C1 Se2 Sn6 [C2/m, monoclinic] | DFT-PBEsol | mean distance from the Sn site to its first shell of neighbours 2.718 Å